GaIn3N4 [Pm] / r²SCAN+SOC / unit cell volume 115.6 Å³ / number of formula units Z 1
Sc3Zr2Sb3 [P63/mcm] / PBE / volume of the unit cell 367.4 Å³ / number of atoms in the cell 16 / volume per atom 22.96 Å³
FeLi3 [Pm-3m] / PET-OMat-S (machine-learned potential) / unit-cell volume 61.96 Å³ / number of formula units Z 1 / volume per atom 15.49 Å³
Al2V [I41/amd] / r2SCAN / volume of the conventional unit cell 344.9 Å³ / number of formula units Z 8